BaBe2VF8 in R-3; r2SCAN+U; ab-plane effective electron mass: 0.58 m_e; electron mass parallel to the c-axis: 0.54 m_e
MnCd2Br6 in P-31m; r2SCAN+U+rVV10; ab-plane effective electron mass: 0.31 m_e; electron mass parallel to the c-axis: 0.38 m_e
NpFr2S3 in C2/c; r2SCAN+rVV10; electron mass parallel to the c-axis: 2.7 m_e
CuCs2Cl2F4 in I4/mmm; r2SCAN; electron mass parallel to the c-axis: 0.42 m_e